Calculations on RaCa2In6O12 in P-6 with r²SCAN + SOC yield an energy separation of the spin-split valence bands of 2 meV and a spin splitting of the conduction band of 0.00 meV.
With r²SCAN + SOC, we obtain for K5NaCl6 in C2/m an energy separation of the spin-split valence bands of 0.00 meV, a valence-band spin-splitting coefficient α of 0.00 eV Å, a spin splitting of the conduction band of 0.00 meV and a k-linear conduction-band spin-splitting coefficient of 0.00 eV Å.
Calculations on BaYAuSe3 in Cmcm with r²SCAN + SOC yield an energy separation of the spin-split valence bands of 0.00 meV, a valence-band spin-splitting coefficient α of 0.00 eV Å, a spin splitting of the conduction band of 0.00 meV and a k-linear conduction-band spin-splitting coefficient of 0.00 eV Å.
Calculations on C24H20N4O4 in P-1 with r²SCAN + SOC yield an energy separation of the spin-split valence bands of 0.00 meV, a valence-band spin-splitting coefficient α of 0.00 eV Å, a spin splitting of the conduction band of 0.00 meV and a k-linear conduction-band spin-splitting coefficient of 0.00 eV Å.